Simulation summary

compound & symmetry & theory & result \\
\hline
ScVSi$_{2}$ & Pmn2$_{1}$ & PBE & conventional cell volume 123.8 Å³; number of formula units Z 2 \\
HfCrN2 & P-6 & PBE & conventional cell volume (Z = 3) 131.9 Å³ \\
Mn$_{4}$AsCl$_{5}$ & C2/m & r2SCAN+U+rVV10 & conventional cell volume 435.8 Å³; number of atoms in the cell 20 \\
LiSr$_{2}$SiF & Pmma & HSEsol & conventional cell volume 505.4 Å³; number of formula units Z 4; volume per atom 25.27 Å³ \\
ordered Hf$_{0.5}$Zr$_{0.5}$O$_{2}$ & P2$_{1}$/m & PBEsol & conventional cell volume (12 atoms) 131.3 Å³; volume per atom 10.94 Å³ \\
CaGeOTeS & P212121 & HSE06+D3 & conventional cell volume 437.2 Å³; number of formula units Z 4 \\
CdSiN$_{2}$ & I$\bar{4}$2d & HSE06 & conventional cell volume (Z = 4) 187.4 Å³ \\
RuCoSi$_{4}$ & R$\bar{3}$m & PBE & conventional cell volume (hexagonal axes) 251.4 Å³; number of atoms in the cell 18 \\
LaBiV$_{2}$O$_{8}$ & I$\bar{4}$m2 & r2SCAN & conventional cell volume (24 atoms) 355.1 Å³ \\
LiHg$_{2}$TlSe$_{4}$ & I$\bar{4}$2m & HSE06 & conventional cell volume 454.0 Å³; number of formula units Z 2 \\
Fe3CoB2 & Fmm2 & PBE & conventional cell volume (Z = 4) 213.2 Å³; volume per atom 8.885 Å³ \\
SnPb5C2Ge4 & C2 & PET-OMAD-S (machine-learned potential) & conventional cell volume 630.0 Å³; number of atoms in the cell 24 \\
ZrWV2 & Fm-3m & MACE-MPA-0 (machine-learned potential) & conventional cell volume 258.6 Å³; number of atoms in the cell 16; volume per atom 16.16 Å³ \\
TaW$_{7}$ & Cmmm & HSE06 & conventional cell volume 256.4 Å³; number of formula units Z 2 \\
Ga$_{4}$Al$_{4}$As$_{7}$Sb & Pm & PBEsol & conventional cell volume 376.2 Å³; number of atoms in the cell 16 \\
triclinic WO3 & P-1 & r2SCAN & conventional cell volume (32 atoms) 428.5 Å³; volume per atom 13.39 Å³ \\